Calculated properties

compound  symmetry  functional  result
Pt1 Se4 U1  P2/m, #10  r²SCAN+rVV10  dNN(Pt–Se) 2.58 Å; dNN(U–Se) 2.75 Å
Hf1 In2 Li2 Pt2 Ti1  P-4m2, #115  r²SCAN  dNN(Li–In) 2.72 Å; dNN(Li–Ti) 2.72 Å; dNN(Pt–In) 2.76 Å; dNN(Ti–Pt) 2.76 Å; dNN(Hf–Pt) 2.79 Å
La2 Zn1  I4/mmm, #139  r²SCAN  dNN(La–Zn) 3.23 Å
Mg4 Pt5 Sc1  P4/mmm, #123  r²SCAN  dNN(Mg–Pt) 2.72 Å; dNN(Sc–Pt) 2.78 Å
orthorhombic cesium dihydrogen arsenate  -  r²SCAN  dNN(H–O) 1.03 Å; dNN(As–O) 1.66 Å; dNN(Cs–O) 3.07 Å
Au1 Pd2 Sr3  Cmmm, #65  r²SCAN  dNN(Sr–Pd) 3.20 Å; dNN(Sr–Au) 3.25 Å
Co1 Ga1 O4 Rh1  P4122, #91  r²SCAN+U  dNN(Ga–O) 1.86 Å; dNN(Rh–O) 2.04 Å; dNN(Co–O) 2.07 Å
CsPdNpSe3  Cmcm  r²SCAN+rVV10  dNN(Pd–Se) 2.52 Å; dNN(Np–Se) 2.81 Å; dNN(Cs–Se) 3.61 Å
Y8BTe4S3  R-3m  r²SCAN+rVV10  dNN(Y–B) 2.61 Å; dNN(Y–S) 2.75 Å; dNN(Y–Te) 3.07 Å
Ce1 Na3 S6 Sn2  C2/m, #12  r²SCAN  dNN(Ce–S) 2.76 Å; dNN(Sn–S) 2.78 Å; dNN(Na–S) 2.91 Å
Cs1 K2 O2 Pt1  Pnnm, #58  r²SCAN+rVV10  dNN(Pt–O) 1.93 Å; dNN(K–O) 2.53 Å; dNN(Cs–O) 3.16 Å
N1 Ru1 V2  R3m, #160  r²SCAN  dNN(V–N) 1.98 Å; dNN(V–Ru) 2.61 Å